Calculated properties

crystal & space group & case & functional & result \\
\hline
Cu2MgSiTe3Se & Cm & - & an independent-particle absorption spectrum (r²SCAN, shifted to HSE06's gap) & theoretical absorption onset relative to the band gap 0.16 eV; birefringence at 589 nm 0.259; index of refraction at 589 nm 3.37 \\
Mn5O8 & C2/m & gap: HSE06, wavelength: 193, thickness: 500 & an independent-particle absorption spectrum (r²SCAN+U, shifted to HSE06's gap) & theoretical absorption onset relative to the band gap 0.03 eV; index of refraction at 193 nm 1.63; birefringence at 193 nm 0.061 \\
Li3Cu3SeS2 & Cmcm & - & an independent-particle absorption spectrum (r²SCAN+rVV10, shifted to HSE06's gap) & theoretical absorption onset relative to the band gap 0.02 eV; birefringence at 589 nm 0.635; index of refraction at 589 nm 2.99 \\